Computed values

Within PBEsol, Ag<sub>2</sub>CuFr<sub>3</sub>Sb<sub>2</sub> in C2/m is found to have a volume of the conventional unit cell (16 atoms) of 578.7 Å³.
Within r2SCAN+SOC, C<sub>4</sub>V<sub>3</sub>W in Amm2 is found to have a volume of the conventional unit cell (16 atoms) of 187.3 Å³.
Within r2SCAN, AgGa<sub>2</sub>In<sub>3</sub>S<sub>4</sub>Se<sub>4</sub> in P-4 is found to have a volume of the conventional unit cell (14 atoms) of 361.1 Å³.
C<sub>2</sub>GeSn<sub>3</sub> in Cm was studied in PBEsol, where its volume of the conventional unit cell equals 233.0 Å³, its number of formula units Z equals 2 and its volume per atom equals 19.42 Å³.
Within optB86b-vdW, MgRhCuIn in Pmmm is found to have a volume of the conventional unit cell of 63.11 Å³ and a number of atoms in the cell of 4.
Within PBEsol, Al<sub>4</sub>Co<sub>3</sub>Ru in Im-3m is found to have a volume of the conventional unit cell of 188.9 Å³, a number of atoms in the cell of 16 and a volume per atom of 11.80 Å³.
Within LAK, AlGaTa<sub>4</sub> in Cmmm is found to have a volume of the conventional unit cell of 213.4 Å³ and a number of formula units Z of 2.
GeSiTi in Fdd2 was studied in r2SCAN, where its volume of the conventional unit cell (Z = 8) equals 357.1 Å³.
K<sub>2</sub>O<sub>3</sub>Ti in Cmcm was studied in r2SCAN+rVV10, where its volume of the conventional unit cell equals 373.7 Å³ and its number of formula units Z equals 4.
Within r2SCAN+U, Mn<sub>5</sub>O<sub>22</sub>P<sub>6</sub> in P2<sub>1</sub>/c is found to have a volume of the conventional unit cell of 873.2 Å³ and a number of atoms in the cell of 66.
Within r2SCAN+D4, GeTe in Cmc2<sub>1</sub> is found to have a volume of the conventional unit cell (Z = 4) of 224.6 Å³.
TaNbCSi in R3m was studied in LDA, where its volume of the conventional unit cell (hexagonal axes) equals 163.8 Å³, its number of atoms in the cell equals 12 and its volume per atom equals 13.65 Å³.
Within r2SCAN, SbSrZr in I4/mmm is found to have a volume of the conventional unit cell (Z = 4) of 357.3 Å³.
Within mBEEF, cubic LaO<sub>3</sub>Ti in Pm-3m is found to have a volume of the conventional unit cell (Z = 1) of 60.93 Å³.
C<sub>2</sub>MoV<sub>2</sub> in R-3m was studied in r2SCAN, where its volume of the conventional unit cell (hexagonal axes, 15 atoms) equals 160.8 Å³.
Within PBE, K2AgVSe4 in Fddd is found to have a volume of the conventional unit cell of 1962 Å³ and a number of atoms in the cell of 64.
Si<sub>4</sub>TaW in P4/nmm was studied in PBEsol, where its volume of the conventional unit cell (12 atoms) equals 166.5 Å³.
Within r2SCAN, AsO<sub>6</sub>Y<sub>3</sub> in R-3 is found to have a volume of the conventional unit cell (hexagonal axes, Z = 6) of 860.1 Å³.
Dion–Jacobson layered perovskite CsLaNb<sub>2</sub>O<sub>7</sub> was studied in PBE, where its volume of the conventional unit cell equals 177.1 Å³ and its number of formula units Z equals 1.
FeGaMnW in F-43m was studied in PBEsol, where its volume of the conventional unit cell (16 atoms) equals 195.1 Å³ and its volume per atom equals 12.20 Å³.
CdP<sub>4</sub>STl<sub>4</sub> in R3m was studied in LDA, where its volume of the conventional unit cell (hexagonal axes) equals 789.4 Å³ and its number of atoms in the cell equals 30.
Within r2SCAN, Al<sub>3</sub>BaGa in I4mm is found to have a volume of the conventional unit cell (10 atoms) of 229.8 Å³ and a volume per atom of 22.98 Å³.
Within r2SCAN+rVV10, As<sub>2</sub>Cd<sub>4</sub>CsI<sub>3</sub> in C2 is found to have a volume of the conventional unit cell (20 atoms) of 675.4 Å³ and a volume per atom of 33.77 Å³.
Within PBE, AuO<sub>2</sub>Sb in P4mm is found to have a volume of the conventional unit cell (Z = 1) of 61.98 Å³.
AlGaP2S6Se2 in P1 was studied in PET-MAD-S 1.6+D3(BJ) (machine-learned potential), where its volume of the conventional unit cell equals 276.9 Å³ and its number of formula units Z equals 1.
Ge<sub>3</sub>S<sub>2</sub>Se<sub>2</sub>Te<sub>2</sub> in P3m1 was studied in rVV10, where its volume of the conventional unit cell (Z = 1) equals 220.8 Å³.
C<sub>3</sub>NbZr<sub>2</sub> in I4/mmm was studied in PET-OMat-S (machine-learned potential), where its volume of the conventional unit cell (Z = 2) equals 149.5 Å³.
Within OFR2, AlFe<sub>4</sub>GaZr<sub>4</sub> in C2/m is found to have a volume of the conventional unit cell of 314.9 Å³, a number of formula units Z of 2 and a volume per atom of 15.75 Å³.
TaPt in P4/mmm was studied in r2SCAN+rVV10, where its volume of the conventional unit cell equals 31.94 Å³ and its number of atoms in the cell equals 2.
CoPdGe in P4/nmm was studied in PBEsol, where its volume of the conventional unit cell equals 79.72 Å³, its number of atoms in the cell equals 6 and its volume per atom equals 13.29 Å³.
Within rigid-ion Morse (force field), O<sub>4</sub>SiTi in P2<sub>1</sub> is found to have a volume of the conventional unit cell of 240.2 Å³, a number of atoms in the cell of 12 and a volume per atom of 20.02 Å³.
BaFGeSc in P4/nmm was studied in r2SCAN, where its volume of the conventional unit cell equals 202.7 Å³ and its number of formula units Z equals 2.